First-principles data

According to r2SCAN+U, Mn3ClF5 (Cmmm) has a volume per atom of 14.4 Å^3/atom.
According to PBEsol, Ag4WO5 (I4/m) (+2% biaxial strain in the (001) plane) has a volume per atom of 13.8 Å^3/atom.